DFT results

Q: What does PBEsol+SOC give for LaAuMn₂ in R3m (remark: not the ground state)?
A: The total magnetic moment per formula unit is 7.40 μB.

Q: What does r²SCAN give for Ti15WSi16 in Cm?
A: The total magnetic moment is 0.00 μB per formula unit.

Q: What does DFT-LDA give for MnFeNi₆ in Fm3̄m?
A: The net magnetic moment is 9.20 μB/formula unit.

Task: estimate the GGA-PBEsol result for MnAuTe₄ in P2/m.
Answer: magnetic moment 2.24 μB/formula unit

Task: estimate the GGA-PBEsol result for Ca₂FeVO₆ in P4/mmm (remark: another spin order may be lower).
Answer: total magnetic moment 2.55 μB/formula unit

Q: What does HSE give for Zn₂Sb₃I in C2/c?
A: The magnetic moment is 0.00 μB per formula unit.

Q: What does r²SCAN give for CsGaS₂ in C2?
A: The magnetic moment per formula unit is 0.00 μB.

Task: estimate the r²SCAN result for La₄Sn₂O in I4/mmm.
Answer: net moment per formula unit 1.48 μB

Task: estimate the r2SCAN+rVV10 result for Sr₅Cd₁₂SnAs₁₂ in P3̄1m.
Answer: magnetic moment 0.00 μB/formula unit

Q: What does r2SCAN+rVV10 give for HgZn₂O₃ in Cc?
A: The total spin moment per formula unit is 0.00 μB.

Q: What does r2SCAN+rVV10 give for Y2RuO5 in C2/m (remark: the magnetic order is undecided)?
A: The magnetic moment per formula unit is 0.00 μB.

Q: What does r²SCAN give for TiSnO₄ in I4₁md?
A: The magnetic moment is 0.00 μB/formula unit.

Q: What does r²SCAN give for GeCl₂ (germanous chloride) in Pnma?
A: The magnetic moment per formula unit is 0.00 μB.

Q: What does r²SCAN give for NaSr2TcO6 in P21/c?
A: The magnetic moment per formula unit is 0.00 μB.

Q: What does r²SCAN give for La2SiO4 in P1?
A: The total magnetic moment per formula unit is 0.00 Bohr magnetons.

Q: What does AM05 give for RuFe₂Pt in P4/mmm?
A: The total moment μ_tot is 0.00 μB per formula unit.

Q: What does TM give for Cu₂MoBr₆ in R3̄?
A: The total magnetic moment is 2.00 μB per formula unit.

Task: estimate the GGA-PBEsol result for Ca₃B₇C₁₃ in Pmm2.
Answer: net magnetic moment 0.00 μB/formula unit

Q: What does r²SCAN give for CrRh₂Te₄ in C2/m?
A: The total magnetic moment is 0.00 μB/formula unit.

Q: What does r2SCAN+rVV10 give for La₃AgSiSe₇ in P6₃?
A: The total moment μ_tot is 0.00 μB per formula unit.

Task: estimate the r²SCAN result for UNi in Fd3̄m.
Answer: net magnetic moment 1.99 μB per formula unit

Task: estimate the GGA-PBEsol result for MnPdNiGe in F4̄3m (remark: another spin order may be lower).
Answer: magnetic moment per formula unit 3.93 μB

Q: What does MGGAC give for GdAgIn in P-62m?
A: The magnetic moment is 7.43 μB per formula unit.

Task: estimate the r²SCAN result for KCdI3 in Pnma.
Answer: net moment 0.00 μB/formula unit